| Formula | Theory | Highest zone-center phonon frequency with LO-TO splitting [cm^-1] |
|---|---|---|
| ilmenite-type MnTiO3 | PBE0 | 771 |
| pyrope garnet Mg3Al2Si3O12 | r2SCAN0 | 1103 |